Computed values

According to r2SCAN, a random alloy of Zr0.75Ti0.25Si (space group Pnma) has a formation energy of -0.91 eV/atom.
According to r2SCAN, InSn₄S₅ (space group I4/m) has a calculated band gap with spin-orbit coupling of 0.00 eV.
According to r2SCAN, NbRhCo₄ (space group F4̄3m) has a density of states within about 0.2 eV of the Fermi level of 0.971 states/eV per atom, a spin polarisation near the Fermi level of -54.33 % and a largest spin moment on one atom of 1.908 μB.
At the r2SCAN+rVV10 level, MnPtTe4 (space group C2/m) shows an elastic constant (C46) of -2.0 GPa.
At the r2SCAN level, Y2ScAlC (space group P4/mmm) shows a volume of 21.6 Å³/atom.
At the r2SCAN+rVV10 level, TlIn2PaBr8 (space group P2/m) shows an electrons per atom (filled shells, Tl 6s) of 2.0, a band centre from the valence band top (filled shells, Tl 6s) of -4.37 eV, an electrons per atom (filled shells, Tl 6p) of 0.8, an electrons per atom (filled shells, In 5s) of 1.9, a band centre from the valence band top (filled shells, In 5s) of -2.55 eV and an electrons per atom (filled shells, In 5p) of 0.9.
According to r2SCAN+rVV10, CdHfCl6 (space group P-31c) has an electron density of states mass of 4.7 m_e, an effective density of conduction states at 300 K of 2.6e+20 per cm³, a distance to the next conduction band of 0.00 eV, a hole mass of 4.0 m_e, a hole density of states mass of 13 m_e and an effective density of valence states at 300 K of 1.2e+21 per cm³.
According to r2SCAN, a disordered solid solution of (Nb₀.₉₃₇₅Bi₀.₀₆₂₅)₂O₅ (space group C2/c) has a volume of 12.2 Å³/atom.